First-principles data

According to r2SCAN+U, SrCa₇Mn₈O₂₁ (space group P1, no. 1) has a ΔHf of -2.53 eV atom⁻¹.

At the r2SCAN+rVV10 level, InGeTe₃ (space group P3̄1m, no. 162) shows a max. AOFM for longitudinal acoustic waves of 4462.4 10⁻¹⁵ s³/kg, a maximum Brillouin figure of merit n⁷p²/(ρv) of 10367.9 10⁻⁹ m² s/kg, a dn_avg/dP of 140.29 10⁻³ per GPa and a highest photoelastic stress coefficient of 213.76 per TPa.

At the r2SCAN+rVV10 level, RbHgSnTe₃ (space group Cmcm, no. 63) shows a DOS(EF) of 0.40 per eV per atom.

According to r2SCAN+rVV10, CH8N3O3P (space group P21) has a pressure coefficient of the band gap dE_g/dP of -105 meV/GPa, a calculated band gap volume deformation potential of 1.51 eV and a bulk modulus of elasticity of 14.4 GPa.

At the r2SCAN meta-GGA level, the (010) surface of PrSiP₃ (space group Pna2₁, no. 33) (terminated by P over Si₂P, from the bulk band edges) (remark: 4f levels left out) shows a surface electron affinity (EA) of 5.07 eV.

At the PET-MAD-S 1.6 (machine-learned potential) level, mercury(II) hexafluorosilicate (space group R3̄, no. 148) shows a B0 of 31 GPa.

According to r2SCAN meta-GGA, Sr₂Pt₂Au (space group Immm, no. 71) has a real permittivity ε′ at 633 nm of -2.1 and an imaginary part of the dielectric function at 633 nm of 12.

According to HSE06 hybrid DFT, VNi₂Al (space group Fm3̄m, no. 225) has a lowest zone-center optical phonon frequency (negative if imaginary) of 140.3 cm-1.

According to r2SCAN meta-GGA, Y₅Zn₂Al (space group I4/mcm, no. 140) has a B0 of 55 GPa.

According to r2SCAN+rVV10, seleninyl fluoride (space group Pca2₁, no. 29) has a principal component of the electric field gradient at the selenium site of -45.3 ×10²¹ V/m², an EFG asymmetry parameter η at the Se site of 0.26, a principal component of the electric field gradient at the oxygen site of 12.6 ×10²¹ V/m², an EFG asymmetry parameter η at the O site of 0.11, an O quadrupolar coupling constant CQ (absolute value) of 7.82 MHz and a frequency of the uppermost O NQR line of 2.34 MHz.

At the GGA-PBEsol level, ScHf₂N (space group Cmmm, no. 65) shows a B0 of 123 GPa.

According to r2SCAN meta-GGA, Y₂IrGa₃ (space group Cm, no. 8) has a plasma energy ħω_p of 3.84 eV, an RMS Fermi velocity of 4.40 ×10⁵ m/s, a ρλ of 16.0 ×10⁻¹⁶ Ω m², a smallest intraband plasma frequency of 3.24 eV, a maximum plasma frequency of 4.74 eV and a product of resistivity and electron mean free path along the most favourable axis of 11.4 ×10⁻¹⁶ Ω m².

According to r2SCAN meta-GGA, LiPdInF₆ (space group P4₂nm, no. 102) has a conduction-band density-of-states effective mass of 33 mₑ, an effective density of states for electrons at T = 300 K of 4.8e+21 cm⁻³, a gap to the next-higher conduction band in the same spin channel of 0.00 eV, an effective mass of a hole (m*h) of 28 mₑ, a hole density-of-states effective mass of 19 mₑ and a NV (300 K) of 2e+21 cm⁻³.

According to r2SCAN meta-GGA, the (100) surface of Ru₂Si (space group C2/m, no. 12) (terminated by Ru over Si) has a tensile surface stress τ averaged over in-plane directions of 3.1 N/m.

At the r2SCAN+rVV10 level, Ac2NI2Cl (space group Ibam) (at 600 K) shows a cutoff frequency for 50% of the phonon heat transport of 43 cm-1 and a cutoff frequency for 90% of the phonon heat transport of 361 cm-1.

According to r2SCAN meta-GGA, an isolated Co solute atom in MnP-type platinum silicide (remark: it replaces Pt) has an E_sol at the solubility limit of -0.03 eV and a change in volume on solute incorporation of -6.9 Å³ per solute atom.